Q: What does DFT (PBEsol) give for Al$_{2}$CaSi$_{2}$ (P$\bar{3}$m1, #164)?
A: The unit cell volume (5 atoms) is 103.2 Å³.

Task: estimate the r2SCAN+rVV10 result for BaSe$_{2}$S (P$\bar{4}$2$_{1}$m, #113).
Answer: unit-cell volume 219.2 Å³ and number of formula units Z 2

Task: estimate the r2SCAN+U result for Cu$_{2}$ZnMnAs$_{2}$O$_{8}$ (Pmma, #51).
Answer: unit cell volume (28 atoms) 319.2 Å³ and volume per atom 11.40 Å³

Q: What does DFT (PBE) give for Cr$_{6}$ZrSi$_{6}$ (P6/mmm, #191)?
A: The unit-cell volume (13 atoms) is 169.8 Å³ and the volume per atom is 13.06 Å³.

Q: What does MACE-MPA-0 (machine-learned potential) give for SrRuCoAs2 (I-4m2)?
A: The volume of the conventional unit cell (10 atoms) is 193.6 Å³ and the volume per atom is 19.36 Å³.

Q: What does PBE0-1/3 give for CsYCdI6 (P312)?
A: The volume of the conventional unit cell (9 atoms) is 458.5 Å³.

Task: estimate the r2SCAN meta-GGA result for Sc3Rh3GeAs2 (P-62m).
Answer: unit cell volume 146.8 Å³, number of formula units Z 1 and volume per atom 16.31 Å³

Q: What does r2SCAN+rVV10 give for In3AsSe3 (Pmm2)?
A: The unit cell volume is 204.5 Å³, the number of atoms in the cell is 7 and the volume per atom is 29.22 Å³.

Q: What does r2SCAN meta-GGA give for TiMg (Cmme, #67)?
A: The unit cell volume (Z = 4) is 155.5 Å³.

Q: What does rev-vdW-DF2 give for PdZr$_{2}$Ge (P4/mmm, #123)?
A: The cell volume (4 atoms) is 73.86 Å³ and the volume per atom is 18.46 Å³.

Task: estimate the DFT (PBEsol) result for ZrNb2C3 (Immm).
Answer: unit cell volume (12 atoms) 138.2 Å³

Q: What does r2SCAN meta-GGA give for Ba2CuHgO4 (P4/mmm)?
A: The unit cell volume is 145.6 Å³ and the number of atoms in the cell is 8.

Task: estimate the DFT-LDA result for C$_{7}$H$_{5}$F$_{2}$NO (P2$_{1}$, #4).
Answer: cell volume V (Z = 2) 290.2 Å³

Task: estimate the TM result for In4PTe3 (Pm-3m).
Answer: conventional cell volume (Z = 1) 214.8 Å³

Task: estimate the DFT (PBE) result for B2 AlRh (Pm$\bar{3}$m, #221).
Answer: volume of the conventional unit cell 27.14 Å³ and number of formula units Z 1

Q: What does SG4 give for B2 GaCo?
A: The conventional cell volume is 22.95 Å³ and the number of atoms in the cell is 2.

Task: estimate the DFT (PBEsol) result for GaTa$_{3}$B$_{3}$ (Imm2, #44).
Answer: unit cell volume (Z = 2) 168.5 Å³

Q: What does r2SCAN+rVV10 give for MoCd7As16 (I222)?
A: The unit-cell volume is 1188 Å³, the number of atoms in the cell is 48 and the volume per atom is 24.75 Å³.

Task: estimate the r2SCAN meta-GGA result for InSc$_{2}$C (P6$_{3}$/mmc, #194).
Answer: volume of the conventional unit cell (8 atoms) 148.5 Å³

Task: estimate the rSCAN result for CdZrMg (P4/nmm, #129).
Answer: conventional cell volume 129.6 Å³ and number of atoms in the cell 6

Task: estimate the HSE06+D3 result for α-GeS.
Answer: volume of the conventional unit cell (8 atoms) 169.8 Å³ and volume per atom 21.22 Å³

Task: estimate the DFT (PBE) result for Cu$_{2}$O (Pn$\bar{3}$m, #224).
Answer: unit cell volume 79.98 Å³ and number of formula units Z 2

Q: What does r2SCAN+U+rVV10 give for V$_{2}$I$_{3}$Br (C2/m, #12)?
A: The cell volume is 750.7 Å³ and the number of formula units Z is 4.

Task: estimate the AM05 result for Ni$_{2}$AuCa$_{2}$ (Immm, #71).
Answer: volume of the conventional unit cell 188.6 Å³ and number of atoms in the cell 10